[r2SCAN] BiAgPd₅ [P4/mmm, tetragonal]: states at the Fermi level = 0.55 per eV per atom
[r2SCAN] ZrPd8Ga2 [C2/m]: states at the Fermi level = 0.45 per eV per atom
[r2SCAN] Au5Zn6Ga [Cmmm]: states at the Fermi level = 0.22 per eV per atom
[r2SCAN] BiGa₂Mg [P4/mmm, tetragonal]: states at the Fermi level = 0.32 per eV per atom
[r²SCAN+rVV10] C18H12AuS12 [P-1]: states at the Fermi level = 0.15 per eV per atom
[r2SCAN] PtRh₆Ni [C2/m, monoclinic]: states at the Fermi level = 1.29 per eV per atom
[r2SCAN] ZnPt₃Sr₂ [P6₃/mmc, hexagonal]: states at the Fermi level = 0.45 per eV per atom
[r2SCAN] SrAg2Al [R-3m]: states at the Fermi level = 0.48 per eV per atom
[r2SCAN] Ir₉VNb₂ [P4/mmm, tetragonal]: states at the Fermi level = 0.34 per eV per atom
[r2SCAN] IrFe₃Ta₂ [P6₃/mmc, hexagonal]: states at the Fermi level = 0.82 per eV per atom
[r2SCAN] Nb2CoAs [P21/m]: states at the Fermi level = 0.44 per eV per atom
[r2SCAN] Sc4PtC2 [Cmcm]: states at the Fermi level = 0.62 per eV per atom
[r2SCAN] Fe₂Pr₂Si₂C [C2/m, monoclinic]: states at the Fermi level = 0.28 per eV per atom
[r2SCAN] LaPd6Zn [P4/mmm]: states at the Fermi level = 0.73 per eV per atom
[r2SCAN] NbTaSn₂Se₄ [P-6m2, hexagonal]: states at the Fermi level = 0.30 per eV per atom
[r2SCAN] Na4Mn3CrSe8 [R-3m]: states at the Fermi level = 0.32 per eV per atom
[r2SCAN] FeNb₆As₂ [P-62m, hexagonal]: states at the Fermi level = 0.67 per eV per atom
[r2SCAN] IrLaSb [Pnma, orthorhombic]: states at the Fermi level = 0.57 per eV per atom
[r2SCAN] Ga₃PdHf₄ [Pmm2, orthorhombic]: states at the Fermi level = 0.58 per eV per atom
[r²SCAN+U+rVV10] MnCu₂NaBr₆ [C2/c, monoclinic]: states at the Fermi level = 0.53 per eV per atom
[r²SCAN+rVV10] La₅Se₇ [C2/m, monoclinic]: states at the Fermi level = 0.16 per eV per atom
[r²SCAN+rVV10] Pd₂TaSe₃ [P2₁/m, monoclinic]: states at the Fermi level = 0.42 per eV per atom
[r2SCAN] Ni₅Sr₂B₄ [C2/m, monoclinic]: states at the Fermi level = 0.38 per eV per atom
[r2SCAN] AgPt₂Rh [R-3m, rhombohedral]: states at the Fermi level = 1.11 per eV per atom
[r2SCAN] Ti₄SbAs₂P [P-3m1, trigonal]: states at the Fermi level = 0.60 per eV per atom
[r2SCAN] Rh₅Gd₈C₁₂ [C2/m, monoclinic]: states at the Fermi level = 0.23 per eV per atom
[r2SCAN] Ir₅CoMg₂B₂ [P4/mbm, tetragonal]: states at the Fermi level = 0.35 per eV per atom
[r²SCAN+rVV10] ZnAuCs₂O [P2₁/m, monoclinic]: states at the Fermi level = 0.11 per eV per atom
[r2SCAN] PtNi₂ [Pnma, orthorhombic]: states at the Fermi level = 1.12 per eV per atom
[r2SCAN] La2Pt5Al3 [Ibam]: states at the Fermi level = 0.55 per eV per atom
[r2SCAN] ZnAuLaSr [P4mm, tetragonal]: states at the Fermi level = 0.63 per eV per atom
[r2SCAN] CrFe5Al6 [Cmmm]: states at the Fermi level = 0.50 per eV per atom